First-principles data

- LaNi₂Sn₂ (I4/mmm, tetragonal): PET-OMat-S (machine-learned potential) unit cell volume (Z = 2) 211.0 Å³